Simulation summary

## La<sub>8</sub>CuZn<sub>2</sub> (C2/m, monoclinic)
r²SCAN results
color coordinate L*: 87
a* (CIELAB colour): -2
CIELAB yellow-blue coordinate b*: 2
CIE 1976 a,b chroma: 3

## SmRu2 (P63/mmc)
r²SCAN results
color coordinate L*: 84
a* (CIELAB colour): 0.00
CIELAB yellow-blue coordinate b*: 4
CIE 1976 a,b chroma: 4

## Pd<sub>2</sub>Te<sub>2</sub>Se (P2<sub>1</sub>/m, monoclinic)
r²SCAN results
color coordinate L*: 84
a* (CIELAB colour): 0.00
CIELAB yellow-blue coordinate b*: 5
CIE 1976 a,b chroma: 5

## ordered MgIn<sub>1.5</sub>Ga<sub>0.5</sub> (Pmm2, orthorhombic)
r²SCAN results
color coordinate L*: 94
a* (CIELAB colour): 1
CIELAB yellow-blue coordinate b*: 2
CIE 1976 a,b chroma: 2

## AgZn<sub>4</sub>Al (C2/c, monoclinic)
r²SCAN results
color coordinate L*: 89
a* (CIELAB colour): 0.00
CIELAB yellow-blue coordinate b*: -3
CIE 1976 a,b chroma: 3

## Zr<sub>2</sub>GaSi (Amm2, orthorhombic)
r²SCAN results
color coordinate L*: 75
a* (CIELAB colour): 1
CIELAB yellow-blue coordinate b*: 3
CIE 1976 a,b chroma: 3

## ThAl<sub>2</sub> (Fd-3m, cubic)
r²SCAN results
color coordinate L*: 86
a* (CIELAB colour): -1
CIELAB yellow-blue coordinate b*: 2
CIE 1976 a,b chroma: 3

## Sr<sub>3</sub>Ni<sub>2</sub>Sn<sub>3</sub> (C2/m, monoclinic)
r²SCAN results
color coordinate L*: 75
a* (CIELAB colour): 3
CIELAB yellow-blue coordinate b*: 9
CIE 1976 a,b chroma: 10

## NpOS (P4/nmm, tetragonal)
r²SCAN results
color coordinate L*: 61
a* (CIELAB colour): -1
CIELAB yellow-blue coordinate b*: 0.00
CIE 1976 a,b chroma: 1

## Ba<sub>3</sub>Sn<sub>11</sub> (Immm, orthorhombic)
r²SCAN results
color coordinate L*: 84
a* (CIELAB colour): -1
CIELAB yellow-blue coordinate b*: 0.00
CIE 1976 a,b chroma: 1

## VCrMnRu (F-43m, cubic)
r²SCAN results
color coordinate L*: 81
a* (CIELAB colour): -2
CIELAB yellow-blue coordinate b*: 1
CIE 1976 a,b chroma: 2

## TiCuZn2 (P4/mmm)
r²SCAN results
color coordinate L*: 74
a* (CIELAB colour): 4
CIELAB yellow-blue coordinate b*: -1
CIE 1976 a,b chroma: 4

## CaRhPdSn<sub>2</sub> (P4/nmm, tetragonal)
r²SCAN results
color coordinate L*: 83
a* (CIELAB colour): -3
CIELAB yellow-blue coordinate b*: 13
CIE 1976 a,b chroma: 13

## Zr<sub>2</sub>PdAu<sub>3</sub>Al<sub>2</sub> (P3m1, trigonal)
r²SCAN results
color coordinate L*: 75
a* (CIELAB colour): 0.00
CIELAB yellow-blue coordinate b*: -3
CIE 1976 a,b chroma: 3

## Rh<sub>4</sub>IrPt<sub>3</sub> (C2/m, monoclinic)
r²SCAN results
color coordinate L*: 91
a* (CIELAB colour): 0.00
CIELAB yellow-blue coordinate b*: 2
CIE 1976 a,b chroma: 2

## Au<sub>2</sub>Zn<sub>3</sub>Ga (Pmc2<sub>1</sub>, orthorhombic)
r²SCAN results
color coordinate L*: 90
a* (CIELAB colour): -1
CIELAB yellow-blue coordinate b*: 2
CIE 1976 a,b chroma: 2

## MgAg<sub>3</sub>Zn (C2/c, monoclinic)
r²SCAN results
color coordinate L*: 88
a* (CIELAB colour): 6
CIELAB yellow-blue coordinate b*: 8
CIE 1976 a,b chroma: 10

## Mg<sub>3</sub>Pd<sub>2</sub>PtGa<sub>3</sub> (P-62m, hexagonal)
r²SCAN results
color coordinate L*: 91
a* (CIELAB colour): -2
CIELAB yellow-blue coordinate b*: 5
CIE 1976 a,b chroma: 6

## VW<sub>4</sub>Si<sub>10</sub> (I4/mmm, tetragonal)
r²SCAN results
color coordinate L*: 74
a* (CIELAB colour): 0.00
CIELAB yellow-blue coordinate b*: -3
CIE 1976 a,b chroma: 3

## LaMg<sub>2</sub>Ga<sub>4</sub> (Immm, orthorhombic)
r²SCAN results
color coordinate L*: 78
a* (CIELAB colour): 1
CIELAB yellow-blue coordinate b*: -4
CIE 1976 a,b chroma: 4

## Sc<sub>4</sub>PtCu<sub>2</sub>Zn (R-3m, rhombohedral)
r²SCAN results
color coordinate L*: 71
a* (CIELAB colour): 2
CIELAB yellow-blue coordinate b*: 11
CIE 1976 a,b chroma: 11

## LaSc<sub>2</sub>NiIr<sub>2</sub>Sn<sub>3</sub> (Amm2, orthorhombic)
r²SCAN results
color coordinate L*: 76
a* (CIELAB colour): 0.00
CIELAB yellow-blue coordinate b*: -1
CIE 1976 a,b chroma: 1

## Sb<sub>4</sub>Te<sub>2</sub>S (R-3m, rhombohedral)
r2SCAN+rVV10 results
color coordinate L*: 83
a* (CIELAB colour): -2
CIELAB yellow-blue coordinate b*: -3
CIE 1976 a,b chroma: 4

## SrNi2SnSb (P4/nmm)
r²SCAN results
color coordinate L*: 72
a* (CIELAB colour): 6
CIELAB yellow-blue coordinate b*: 17
CIE 1976 a,b chroma: 18

## LaNb2Ir2 (I4/mmm)
r²SCAN results
color coordinate L*: 77
a* (CIELAB colour): -1
CIELAB yellow-blue coordinate b*: 3
CIE 1976 a,b chroma: 4

## SrMg<sub>2</sub>Rh (Cmcm, orthorhombic)
r²SCAN results
color coordinate L*: 82
a* (CIELAB colour): 0.00
CIELAB yellow-blue coordinate b*: 2
CIE 1976 a,b chroma: 2

## LaNi5Ga2 (Immm)
r²SCAN results
color coordinate L*: 82
a* (CIELAB colour): 2
CIELAB yellow-blue coordinate b*: 5
CIE 1976 a,b chroma: 6

## Ca3Rh2Zn4 (C2/m)
r²SCAN results
color coordinate L*: 81
a* (CIELAB colour): 0.00
CIELAB yellow-blue coordinate b*: 2
CIE 1976 a,b chroma: 2

## NbNi<sub>4</sub>Pt (F-43m, cubic)
r²SCAN results
color coordinate L*: 83
a* (CIELAB colour): 1
CIELAB yellow-blue coordinate b*: 0.00
CIE 1976 a,b chroma: 1

## ordered Ba<sub>0.5</sub>Ca<sub>0.5</sub>Ag<sub>2</sub>In (R-3m, rhombohedral)
r²SCAN results
color coordinate L*: 82
a* (CIELAB colour): 5
CIELAB yellow-blue coordinate b*: 11
CIE 1976 a,b chroma: 12

## Pd<sub>8</sub>Ge<sub>2</sub>P (C2/m, monoclinic)
r²SCAN results
color coordinate L*: 78
a* (CIELAB colour): -1
CIELAB yellow-blue coordinate b*: 4
CIE 1976 a,b chroma: 5

## Sr2CoPtN (P4/mmm)
r²SCAN results
color coordinate L*: 74
a* (CIELAB colour): 2
CIELAB yellow-blue coordinate b*: 2
CIE 1976 a,b chroma: 3